Simulation summary

We ran r2SCAN on Ba3 K1 Nb1 O6 in R-3c and found that its E_f is -2.87 eV atom⁻¹.

We ran r2SCAN+SOC on Ir3 Na3 S5 Se1 in Cm and found that its E_f is -0.84 eV atom⁻¹.

We ran r2SCAN+rVV10 on CmSeBr in P21/c and found that its E_f is -2.05 eV atom⁻¹.

When Ba1 Rh2 Si9 in C2/c is calculated with r2SCAN, the E_f is -0.39 eV atom⁻¹.